monoclinic hafnium dioxide (P21/c), In(Hf)–C(O) pair by hybrid DFT (HSE06) (remark: the host may rearrange around C_O–In_Hf(+2)) → M_tot (q = +2) 1 μB
hafnon (hafnium(IV) silicate), V(O)–B(Si) pair by hybrid DFT (HSE06) → M_tot (q = +2) 1 μB, M_tot (q = +1) 0 μB, M_tot (q = 0) 1 μB
wurtzite GaN (P63mc), Al on Ga's site next to Cd on Ga's site by hybrid DFT (HSE06) → M_tot (q = 0) 1 μB, M_tot (q = -1) 0 μB
rutile SnO2 (P42/mnm), Ga on Sn's site next to Zn on Sn's site by hybrid DFT (HSE06) (remark: the host may rearrange around Ga_Sn–Zn_Sn(-1)) → M_tot (q = -1) 0 μB
4H-carborundum (P63mc), Sc(Si)–N(C) pair by hybrid DFT (HSE06) → M_tot (q = 0) 0 μB
hafnium zirconate (Pc), H(i)–V(Hf) pair, an ordered alloy by hybrid DFT (HSE06) (remark: the host may rearrange around v_Hf–H_i(+2); a lower state of v_Hf–H_i(+2) may be missing) → M_tot (q = +2) 1 μB
ZB gallium monoarsenide, Be(Ga) by hybrid DFT (HSE06) → M_tot (q = -1) 0 μB
β-Ga2O3 (C2/m), Cl on O's site next to Li on Ga's site by hybrid DFT (HSE06) → M_tot (q = +1) 2 μB, M_tot (q = 0) 1 μB, M_tot (q = -1) 0 μB
molybdenite (molybdenum(IV) sulfide) (P63/mmc), O(S)–N(S) pair by hybrid DFT (HSE06) (remark: N_S–O_S(0) has its parts in two layers) → M_tot (q = 0) 1 μB
cubic diamond (carbon), Mg(C)–As(C) pair by hybrid DFT (HSE06) → M_tot (q = +1) 0 μB, M_tot (q = 0) 1 μB, M_tot (q = -1) 0 μB
diamond-cubic germanium (Fd-3m), P(Ge)–B(Ge) pair by hybrid DFT (HSE06) → M_tot (q = 0) 0 μB
diamond cubic elemental silicon, H(i)–Al(Si) pair by hybrid DFT (HSE06) → M_tot (q = 0) 0 μB
monoclinic ZrO2 (P21/c), La on Zr's site next to Nb on Zr's site by hybrid DFT (HSE06) → M_tot (q = +1) 1 μB, M_tot (q = 0) 0 μB, M_tot (q = -1) 1 μB, M_tot (q = -2) 2 μB
bixbyite indium sesquioxide, Zr(In)–Ge(In) pair by hybrid DFT (HSE06) → M_tot (q = +2) 0 μB